DFT results

Al$_{4}$BGa$_{3}$N$_{8}$ (P3m1, trigonal) by PBE0 → calculated direct gap E$_{g}$,dir 4.874 eV
Ag$_{2}$In$_{2}$Se$_{6}$Si (Cc, monoclinic) by r2SCAN+SOC (remark: The undoped crystal's own electrons and holes change the coefficient by 10 μV/K or more up to 10¹⁸ per cm³ at 900 K, and the second set's often at heavier doping and lower temperature too. Those values hang on the gap, and on giving electrons and holes the same relaxation time. r2SCAN usually makes a gap too narrow. HSE06 gives these bands a gap of 1.41 eV) → intrinsic σ/τ along the most conductive axis at 600 K 0.00093 ×10¹⁸ per Ω m s, intrinsic σ/τ along the most conductive axis at 900 K 0.031 ×10¹⁸ per Ω m s, second-largest principal value of intrinsic σ/τ at 600 K 0.00083 ×10¹⁸ per Ω m s, second-largest principal value of intrinsic σ/τ at 900 K 0.029 ×10¹⁸ per Ω m s, lowest principal conductivity over scattering time at 600 K without doping 0.00082 ×10¹⁸ per Ω m s, lowest principal conductivity over scattering time at 900 K without doping 0.028 ×10¹⁸ per Ω m s
Hg$_{2}$Mg (P6$_{3}$/mmc, hexagonal) by HSE06 hybrid DFT → calculated band gap 0.00 eV [observed: Hg2Mg (tI6 (MoSi2), I4/mmm): band gap 0 eV (a metal, no gap)]
VIr3 on N-terminated diamond(001) by r2SCAN with HSE06 band edges (remark: this method failed its lab check) → φ$_{Bn}$ 3.22 eV, φ$_{Bp}$ 2.08 eV
Cu$_{2}$GdHoO$_{4}$ (P$\bar{3}$m1, trigonal) by r2SCAN meta-GGA → energy offset ΔE to the next same-spin valence band 0.00 eV
Ba2CaMgAl2F14 (C2/c), (001) surface, ending in half a plane of Ca over F, from the bulk band edges by HSE06 hybrid DFT → conduction band minimum below the vacuum level -0.55 eV
CGe$_{2}$Sn$_{3}$ (I$\bar{4}$m2, tetragonal), +2% [001] uniaxial strain, lateral dimensions fixed by HSE06 hybrid DFT → density of electronic states g(E) within roughly 0.2 eV on either side of the Fermi level 0.063 states/eV per atom, elastic strain energy 3.494 meV/atom, tension-positive uniaxial stress 2.241 GPa
AsMgPSi (Cc, monoclinic), neutral Mg monovacancy, under magnesium-rich conditions by r2SCAN meta-GGA → formation energy before geometry optimization 4.16 eV, total moment difference (final − initial) 0.0 μB
HfNa$_{6}$O$_{5}$ (I4mm, tetragonal) by r2SCAN meta-GGA → DOS effective mass m$_{d}$* of the conduction band 0.44 mₑ, N$_{c}$ at 300 K 7.4e+18 per cm³, energy separation between the two lowest conduction bands 3.12 eV, m$_{h}$* 4.1 mₑ, hole DOS effective mass 4.0 mₑ, hole effective density of states (Nv) at 300 K 2e+20 per cm³
Ga$_{2}$Ir$_{3}$Zr$_{2}$ (R$\bar{3}$m, rhombohedral) by r2SCAN meta-GGA → density of electronic states g(E) within roughly 0.2 eV on either side of the Fermi level 0.260 states/eV per atom
Ag$_{3}$PS$_{4}$ (Pmn2$_{1}$, orthorhombic) by MACE-MPA-0 (machine-learned potential) → lowest zone-centre optic mode frequency (negative when imaginary) 22.45 1/cm
brannerite-type O$_{6}$V$_{2}$Zn, H at an interstitial site by HSE06 hybrid DFT → trap level E$_{t}$ − E$_{v}$ (+1/0) 2.09 eV, trap depth E$_{c}$ − E$_{t}$ (+1/0) 1.72 eV
CHf$_{2}$Mg (R3m, rhombohedral) by r2SCAN meta-GGA → density of electronic states g(E) within roughly 0.2 eV on either side of the Fermi level 0.569 states/eV per atom, avg. Fermi velocity v$_{F}$ 3.714 10⁵ m/s, direction-averaged Drude plasma frequency 3.983 eV, unscreened plasma energy in the basal plane 4.546 eV, ħω_p,c 2.501 eV, ρ × λ (directional average) 15.15 10⁻¹⁶ Ω m²
CaGa$_{2}$O$_{5}$Pt (P2$_{1}$/m, monoclinic) by r2SCAN meta-GGA → heat of formation -1.89 eV/atom
MoNbO$_{6}$Sr$_{2}$ (C2/m, monoclinic) by r2SCAN+U → magnetic moment 0.00 μB/atom
InSe$_{3}$Si (P$\bar{3}$1m, trigonal) by GW (G0W0 from r2SCAN) → calculated band gap 2.25 eV
Ta$_{3}$W$_{5}$ (Cmmm, orthorhombic) by SCAN → V/N 16.1 Å³/atom
N$_{4}$Ti$_{3}$V(210) (Pm$\bar{3}$m, cubic), outermost layer TiVN$_{2}$, subsurface Ti$_{2}$N$_{2}$ by r2SCAN meta-GGA → work function 3.19 eV
C$_{12}$H$_{24}$Cl$_{4}$CuN$_{6}$O$_{8}$S$_{2}$ (P$\bar{1}$, triclinic) by r2SCAN+rVV10 → ⟨q$_{Bader}$⟩(N) -1.21 e, ⟨q$_{Bader}$⟩(H) 0.42 e, ⟨q$_{Bader}$⟩(Cu) 1.11 e, ⟨q$_{Bader}$⟩(C) 0.11 e, ⟨q$_{Bader}$⟩(O) -1.37 e, ⟨q$_{Bader}$⟩(S) 3.38 e
amorphous Si77H12N11 at 2.251 g/cm³ by r2SCAN+rVV10 (remark: a learned potential made the glass; this method failed its lab check; its conductivities tend to be low) → thermal conductivity at 100 K from Allen-Feldman theory 0.401 W/(m K), thermal conductivity at 150 K from Allen-Feldman theory 0.528 W/(m K), thermal conductivity at 200 K from Allen-Feldman theory 0.601 W/(m K), thermal conductivity at 250 K from Allen-Feldman theory 0.645 W/(m K), thermal conductivity at 400 K from Allen-Feldman theory 0.703 W/(m K), thermal conductivity at 500 K from Allen-Feldman theory 0.718 W/(m K)
GeNbO$_{6}$Sc (P2$_{1}$/c, monoclinic) by r2SCAN meta-GGA → heat of formation -2.80 eV/atom
AgBi$_{2}$O$_{6}$V (R3, rhombohedral) by r2SCAN meta-GGA (remark: elastically unstable) → second-order elastic constant C$_{11}$ 142 GPa, second-order elastic constant C$_{12}$ 144 GPa, second-order elastic constant C$_{13}$ 28.4 GPa, second-order elastic constant C$_{33}$ 49.3 GPa, second-order elastic constant C$_{44}$ 23.6 GPa, second-order elastic constant C$_{14}$ 2.7 GPa
BGeTa$_{2}$ (P6$_{3}$/mmc, hexagonal) by r2SCAN meta-GGA → calculated band gap including spin-orbit coupling 0.00 eV
Ag3AsSe3 (R3c), +0.75% biaxial strain in the (0001) plane by mBJ → calculated band gap 1.22 eV